rubidium tribromide (space group Pnma) by DFT (r2SCAN) => εs 7
AlPaTiO6 (space group P312) by DFT (r2SCAN) => εs 32
MgZnO2 (space group P3m1), -2% isotropic strain within the (10-10) plane by DFT-PBEsol => εs 16
Zn(SCN)2 (space group Fdd2) by DFT (r2SCAN) => εs 3